According to r²SCAN, Ag$_3$TeS (P-1) has an E$_{form}$ of -0.05 eV per atom. According to r²SCAN, MoRh2Cu (I4/mmm) has a cell volume per atom of 13.6 Å³ per atom. According to r²SCAN, Fe$_2$Ga$_8$AlIn (I4/m) (remark: doubtful: the cell and its end members may not have kept one structure) has an alloy formation enthalpy from the I4/mcm parent compounds FeGa$_4$Al and FeGa$_4$In of 5.674 meV per atom. According to HSE06 with spin–orbit coupling, conduction-band electrons in SrMg(SO$_4$)$_2$ (R-3) has a Seebeck coefficient at 300 K and a carrier concentration of 1e+18 cm⁻³ of -399 μV/K, a Seebeck coefficient at 300 K and a carrier concentration of 1e+19 cm⁻³ of -208 μV/K and a Seebeck coefficient at 300 K and a carrier concentration of 1e+20 cm⁻³ of -64 μV/K.